{"compound": "La₃Rh₂In₂Ga", "space_group": "Amm2, #38", "method": "PBEsol", "cell volume V [Å³]": 384.1, "number of formula units Z": 2}
{"compound": "Ag₃In₅", "space_group": "Amm2, #38", "method": "PET-OMat-S (machine-learned potential)", "cell volume V (Z = 2) [Å³]": 368.6, "volume per atom [Å³]": 23.04}
{"compound": "AlBAs₂", "space_group": "R3m, #160", "method": "PBEsol", "volume of the conventional unit cell (hexagonal axes, Z = 6) [Å³]": 432.5}
{"compound": "TaFeGe", "space_group": "Pnma", "method": "r2SCAN", "unit cell volume (Z = 4) [Å³]": 174.4}
{"compound": "LaNdAl₄", "space_group": "P6/mmm, #191", "method": "r2SCAN", "volume of the conventional unit cell [Å³]": 142.8, "number of formula units Z": 1, "volume per atom [Å³]": 23.80}
{"compound": "KLaTi₂O₆", "space_group": "P4/mmm, #123", "method": "HSE06", "volume of the unit cell [Å³]": 118.2, "number of formula units Z": 1, "volume per atom [Å³]": 11.82}
{"compound": "Zn₂TeS", "space_group": "R3m, #160", "method": "r2SCAN", "unit-cell volume (hexagonal axes, 12 atoms) [Å³]": 287.5, "volume per atom [Å³]": 23.96}
{"compound": "Ba₂RuMgN", "space_group": "P4/mmm, #123", "method": "SevenNet-0 (machine-learned potential)", "unit-cell volume [Å³]": 144.3, "number of formula units Z": 1}
{"compound": "Y₄Ga₂SnGe₃", "space_group": "Cm, #8", "method": "MACE-MPA-0 (machine-learned potential)", "unit cell volume (20 atoms) [Å³]": 459.3, "volume per atom [Å³]": 22.96}
{"compound": "SnSTe", "space_group": "P-6m2", "method": "r2SCAN+rVV10", "cell volume (6 atoms) [Å³]": 155.9}
{"compound": "La2PtCu", "space_group": "Amm2", "method": "PBEsol", "unit cell volume [Å³]": 193.8, "number of formula units Z": 2, "volume per atom [Å³]": 24.22}
{"compound": "BeCO₃·H₂O", "space_group": "P1, #1", "method": "r2SCAN+rVV10", "unit cell volume [Å³]": 67.84, "number of atoms in the cell": 8, "volume per atom [Å³]": 8.480}
{"compound": "VW3Se8", "space_group": "Pmm2", "method": "r2SCAN+D3(BJ)", "unit cell volume [Å³]": 244.1, "number of atoms in the cell": 12, "volume per atom [Å³]": 20.34}
{"compound": "Mo₃Ga₂", "space_group": "P4/mbm, #127", "method": "LAK", "unit cell volume (Z = 2) [Å³]": 158.1}
{"compound": "In₃AsS₃", "space_group": "Cm, #8", "method": "HSEsol", "conventional cell volume [Å³]": 382.2, "number of atoms in the cell": 14}
{"compound": "paramelaconite (Cu₄O₃)", "method": "PBE", "unit cell volume (Z = 4) [Å³]": 345.8}
{"compound": "CaAuAl", "space_group": "Pnma, #62", "method": "MACE-MPA-0 (machine-learned potential)", "volume of the unit cell [Å³]": 258.9, "number of atoms in the cell": 12}
{"compound": "RbTiSbO₄", "space_group": "P2₁/m, #11", "method": "r2SCAN", "unit cell volume (14 atoms) [Å³]": 266.0}
{"compound": "RePd12", "space_group": "Im-3", "method": "r2SCAN-L", "volume of the conventional unit cell [Å³]": 410.0, "number of atoms in the cell": 26, "volume per atom [Å³]": 15.77}
{"compound": "NaBiO₂", "space_group": "C2/c, #15", "method": "r2SCAN", "unit-cell volume [Å³]": 248.3, "number of atoms in the cell": 16}
{"compound": "TiHfSi₂", "space_group": "Pmc2₁, #26", "method": "PBEsol", "conventional cell volume (8 atoms) [Å³]": 125.5, "volume per atom [Å³]": 15.68}
{"compound": "MgHg₂ZnS₄", "space_group": "R3m, #160", "method": "HSE06", "conventional cell volume (hexagonal axes, 24 atoms) [Å³]": 565.5, "volume per atom [Å³]": 23.56}
{"compound": "ZrNH", "space_group": "F4̄3m, #216", "method": "SevenNet-0 (machine-learned potential)", "cell volume (Z = 4) [Å³]": 131.1}
{"compound": "Ta₃NbO₁₀", "space_group": "Pm, #6", "method": "SevenNet-l3i5+D3(BJ) (machine-learned potential)", "cell volume (14 atoms) [Å³]": 197.7, "volume per atom [Å³]": 14.12}